DFT results

| Formula | Space group | Theory | Result |
|---|---|---|---|
| CaZn2P2 | P-3m1 | HSE06+D3 | conventional cell volume 91.40 Å³; number of atoms in the cell 5 |
| YRh2P2 | P4/nmm | r²SCAN | conventional cell volume 159.0 Å³; number of formula units Z 2 |
| In3TaSe4 | I-43m | r²SCAN+rVV10 | conventional cell volume 471.2 Å³; number of atoms in the cell 16 |
| LaHfIr2 | P4/mmm | vdW-DF-cx | conventional cell volume (Z = 1) 77.68 Å³ |
| zirconium germanate (ZrGeO4) | P2_1 | r²SCAN | conventional cell volume (12 atoms) 127.7 Å³ |
| KH2PO3S | Cm | PET-MAD-S 1.6 (machine-learned potential) | conventional cell volume 229.3 Å³; number of atoms in the cell 16 |
| AuAg | P4/mmm | GGA-PBEsol | conventional cell volume (Z = 1) 33.47 Å³ |
| CdSe | Fm-3m | LAK | conventional cell volume 195.3 Å³; number of atoms in the cell 8; volume per atom 24.42 Å³ |
| EuGa4 | I4/mmm | GGA-PBE | conventional cell volume 208.4 Å³; number of atoms in the cell 10; volume per atom 20.84 Å³ |
| Ta3N | P-6m2 | PET-MAD-S 1.6 (machine-learned potential) | conventional cell volume (Z = 1) 58.60 Å³; volume per atom 14.65 Å³ |
| K2CdSn | Cmcm | r²SCAN | conventional cell volume (16 atoms) 605.4 Å³; volume per atom 37.84 Å³ |
| Mg14FeVO16 | Pmmm | r²SCAN+U | conventional cell volume (Z = 1) 301.4 Å³; volume per atom 9.420 Å³ |